Computed values

Q: What does r2SCAN+rVV10 give for Fr2LiLaI6 (Fm-3m)?
A: The unit cell volume (40 atoms) is 1781 Å³ and the volume per atom is 44.52 Å³.

Task: estimate the r2SCAN+rVV10 result for CdZn3SeTe3 (Pmm2).
Answer: volume of the conventional unit cell (8 atoms) 225.1 Å³ and volume per atom 28.14 Å³

Task: estimate the r2SCAN meta-GGA result for NbSiP (C2/m).
Answer: unit cell volume (12 atoms) 201.1 Å³ and volume per atom 16.76 Å³

Task: estimate the rev-vdW-DF2 result for SrCaGe2TeS3 (Pm).
Answer: volume of the conventional unit cell 206.9 Å³, number of formula units Z 1 and volume per atom 25.87 Å³

Task: estimate the GGA-PBEsol result for Ta2NbPS10 (Pmm2).
Answer: cell volume V (Z = 1) 300.5 Å³

Task: estimate the SevenNet-0+D3(BJ) (machine-learned potential) result for ordered Sc2Se1.5Te1.5 (R-3m).
Answer: unit cell volume (hexagonal axes) 764.4 Å³ and number of atoms in the cell 30

Q: What does N12 give for stannite Cu2MnSnSe4 (I-42m)?
A: The unit cell volume (16 atoms) is 367.2 Å³ and the volume per atom is 22.95 Å³.

Q: What does PET-OMat-S (machine-learned potential) give for ordered Hf0.5Ti0.5N (P-6m2)?
A: The volume of the conventional unit cell is 43.93 Å³ and the number of atoms in the cell is 4.

Q: What does r2SCAN meta-GGA give for Ba2WO3F4 (Cc)?
A: The unit-cell volume (40 atoms) is 629.2 Å³.

Q: What does LAK give for SrPb (Cmcm)?
A: The cell volume (Z = 4) is 310.1 Å³.

Q: What does GGA-PBEsol give for Ga3Al4Sb7 (I-4m2)?
A: The volume of the conventional unit cell is 809.5 Å³, the number of atoms in the cell is 28 and the volume per atom is 28.91 Å³.

Q: What does GGA-PBEsol give for Au2SnIn (Fm-3m)?
A: The cell volume V is 332.2 Å³ and the number of atoms in the cell is 16.

Q: What does GGA-PBEsol give for Ni7Li3 (C2/m)?
A: The cell volume is 210.1 Å³ and the number of formula units Z is 2.

Q: What does r2SCAN+rVV10 give for BaLa3Se4 (Cmmm)?
A: The unit cell volume (16 atoms) is 474.7 Å³.

Task: estimate the r2SCAN+rVV10 result for K2SnCl6 (R-3).
Answer: unit cell volume (hexagonal axes) 726.6 Å³ and number of formula units Z 3

Task: estimate the GGA-PBEsol result for AgNbO3 (R3c).
Answer: volume of the conventional unit cell (hexagonal axes) 360.0 Å³ and number of formula units Z 6